Task: estimate the PET-OMat-S (machine-learned potential) result for CoGe₂La₂N₂Pd [P4̄m2].
Answer: energy of mixing from LaPdGeN and LaCoGeN in the P4/nmm structure 19.98 meV/atom